Calculated properties

HSE run on intermetallic Sc₃Ir₂In (No. 123) finished: density of states N(E) averaged over approximately EF ± 0.2 eV = 0.190 states/eV per atom
linear response in r2SCAN run on ordered YSe₀.₇₅S₀.₂₅ (No. 139), spin-orbit: if heavy finished: dimensionless e-ph coupling constant = 1.05
LDA run on yttrium gallium oxide YGaO₃ (No. 99), same cell size and shape as BiGaO₃ finished: computed band gap = 3.01 eV
HSE run on thallium strontium plutonium bromide TlSrPuBr₆ (No. 163) finished: computed lowest direct bandgap = 3.40 eV
r2SCAN with HSE06 band edges run on francium zirconium tungsten oxide Fr₂ZrW₃O₁₂ (No. 5), N on the O site (N_O), 4c site (0.13, 0.69, 0.69) finished: ZPL energy for electron capture by the 0 charge state = 2.58 eV, Franck–Condon relaxation energy on electron trapping by the 0 charge state = 1.15 eV, average phonon energy ⟨ħω⟩ for electron trapping at a defect of charge 0 = 68 meV, lower bound on the HR factor for electron capture at charge 0 = 17.0, classical electron capture barrier for charge state 0 = 0.44 eV, PL peak position for radiative electron capture by the 0 charge state = 1.42 eV
r2SCAN+U run on KUPuCl6 (P-31c) finished: energy above hull (E_hull) = 63 meV atom⁻¹, crystal density = 3.95 g/cm^3
r2SCAN with HSE06 band edges run on Sr on a 3C-SiC(110) substrate (remark: this method failed its lab check) finished: n-SBH = 0.75 eV, p-SBH = 1.47 eV
r²SCAN run on SrSc₄Si₅O₁₇ (No. 11), evaluated at temperature T = 600 K finished: median mean free path of heat carriers = 15 nm, median velocity of the phonons responsible for heat conduction = 3.3 km/s, median lifetime of the phonons responsible for heat conduction = 4.0 ps
r²SCAN run on calcium nickel arsenide CaNi₂As₂ (No. 139) finished: total e–ph coupling constant = 0.53, share of the total EPC constant due to the three lowest-frequency phonon branches = 62 %, critical temperature for superconductivity = 0.82 K, superconducting Tc from anisotropic theory = 1.1 K, McMillan superconducting critical temperature = 1.0 K, Allen–Dynes Tc = 1.0 K
r2SCAN+rVV10 with HSE06 band edges run on P-4m2 CdZnTe2(100) [zincblende (110)] on Pnma CaSnO3(100) finished: ΔEv (CdZnTe₂ relative to CaSnO₃) = 2.32 eV, ΔEc (CdZnTe₂ relative to CaSnO₃) = -0.361 eV
GGA-PBEsol run on intermetallic TiNiIrSn (No. 119) (remark: doubtful: differences from other cells or methods may come from unequal k-meshes, smearings or other settings) finished: lowest zone-centre optic mode frequency (negative when imaginary) = 124.3 cm^-1
r2SCAN+U run on O3-sodium chromite finished: shear elastic modulus = 92 GPa, Young's modulus E = 225 GPa
r2SCAN+U run on iron gold oxide FeAu₃O₆ (No. 12) finished: energy above hull (E_hull) = 0.0 meV atom⁻¹, crystal density = 9.53 g/cm^3, formation energy with SOC = -0.640 eV/atom
r²SCAN run on magnesium rhodium germanide Mg₂Rh₃Ge (No. 65) finished: plasma energy = 4.39 eV, rms Fermi velocity ⟨v_F²⟩^(1/2) = 6.94 ×10⁵ m/s, ρλ = 18.9 ×10⁻¹⁶ Ω m², lowest plasma frequency ωp = 3.96 eV, maximum Drude plasma frequency = 4.79 eV, product of resistivity and electron mean free path along the most favourable axis = 16.7 ×10⁻¹⁶ Ω m²
GGA-PBEsol run on tin lead silicide Sn₂PbSi (No. 5) (remark: without LO-TO splitting) finished: highest Γ-point phonon frequency = 398 cm^-1
r2SCAN shifted to the HSE06 gap run on CaNiIO₆ (No. 149) finished: computed optical absorption onset relative to Eg = 0.12 eV, direct-transition absorption onset at α = 10 × 10⁴ cm⁻¹ = 2.53 eV, α at 589 nm (direct transitions only) = 0.00 per μm, limiting efficiency of a 0.5-micrometre-thick solar cell based on the direct absorption spectrum = 11.8 %
r²SCAN run on P_Si at the Er₃Si₅(112̄1)/Si(001) interface, at a coverage of 1.69 × 10¹⁴ atoms cm⁻² (remark: the reference site may not be converged; a lone dopant may differ; an idealized interface; this method failed its lab check) finished: energy of segregation from the silicon interior to the interface = -1.34 eV, energy of segregation to the interface from within Er₃Si₅ = -0.54 eV, dopant energy difference (Er₃Si₅ interior minus Si interior) = -0.81 eV
r²SCAN run on Y2Al (Cmcm) finished: average Bader volume of Y = 21.6 Å3, average Bader volume of Al = 34.5 Å3
r²SCAN run on zirconium niobium antimonide ZrNbSb (No. 139) finished: density of states at the Fermi energy including spin-orbit interaction = 0.57 per eV per atom
r²SCAN run on Sr3Ag4Ga2 (C2/m) finished: perceptual lightness L* = 84, CIE 1976 a* coordinate = -2, CIELAB yellow-blue coordinate b* = 0.00, C*ab = 2
r²SCAN run on yttrium molybdenum boride YMoB₄ (No. 55), evaluated at temperature T = 300 K finished: κ_lat (a axis) = 43 W/m·K, κL along b = 39 W/m·K, lattice thermal conductivity along [001] = 49 W/m·K
r2SCAN+U run on Sr5FeMo4O15 (P1) finished: electron DOS mass mde = 4.2 m0, effective density of states in the conduction band at room temperature = 2.1e+20 per cm³, spacing of the two lowest conduction bands in the spin channel of the CBM = 0.06 eV, effective mass of holes = 3.6 m0, effective hole mass for density of states calculations = 7.1 m0, hole effective density of states (Nv) at room temperature = 4.8e+20 per cm³
r2SCAN shifted to the HSE06 gap run on EuAl₂Si₂O₈ (No. 165) finished: n(E ⊥ c) at 589 nm = 1.57, nc(589 nm) = 1.58
r2SCAN+rVV10 run on monolayer CaFI stacked on monolayer In2Se3-oct finished: Eb = 10.4 meV/Å²
r²SCAN run on intermetallic TaWIr₂ (No. 51) finished: Fermi-level DOS projected onto Ta 5d orbitals (per eV per Ta atom) = 0.79, Fermi-level DOS projected onto W 5d orbitals (per eV per W atom) = 0.60, Fermi-level DOS projected onto Ir 5d orbitals (per eV per Ir atom) = 0.35
HSE06 with spin–orbit coupling run on Si0.65625Ge0.34375/Si0.8125Ge0.1875 on Si0.8125Ge0.1875(001) finished: ΔEc (Si₀.₈₁₂₅Ge₀.₁₈₇₅ relative to Si₀.₆₅₆₂₅Ge₀.₃₄₃₇₅) = -0.087 eV, ΔEv (Si₀.₆₅₆₂₅Ge₀.₃₄₃₇₅ relative to Si₀.₈₁₂₅Ge₀.₁₈₇₅) = 0.160 eV, computed energy gap of Si₀.₆₅₆₂₅Ge₀.₃₄₃₇₅ = 0.967 eV, computed energy gap of Si₀.₈₁₂₅Ge₀.₁₈₇₅ = 1.040 eV
r2SCAN+rVV10 run on lithium copper uranium telluride Li₂Cu₂UTe₄ (No. 12) finished: volume = 25.3 Å3/atom
r2SCAN+rVV10 run on cesium manganese gold sulfide Cs₂MnAuS₄ (No. 38) finished: volume = 36.6 Å3/atom
HSE run on lithium orthogermanate(111) surface (No. 63), Li termination above O and 2 Li, from the bulk band edges finished: surface electron affinity = -0.23 eV
MS1 run on Mo2TiSi3 (Amm2) finished: density of states N(E) averaged over approximately EF ± 0.2 eV = 0.140 states/eV per atom
r2SCAN+rVV10 shifted to the HSE06 gap run on bismuth mercury sulfide Bi₄HgS₇ (No. 8) finished: computed optical absorption onset relative to Eg = 0.54 eV, direct-transition absorption onset at α = 10 × 10⁴ cm⁻¹ = 2.38 eV, α at 589 nm (direct transitions only) = 1.9 per μm, limiting efficiency of a 0.5-micrometre-thick solar cell based on the direct absorption spectrum = 17.1 %
r²SCAN run on intermetallic V₆IrAl (No. 38) finished: plasma energy = 2.60 eV, rms Fermi velocity ⟨v_F²⟩^(1/2) = 2.95 ×10⁵ m/s, ρλ = 24.3 ×10⁻¹⁶ Ω m², lowest plasma frequency ωp = 2.12 eV, maximum Drude plasma frequency = 2.89 eV, product of resistivity and electron mean free path along the most favourable axis = 19.7 ×10⁻¹⁶ Ω m²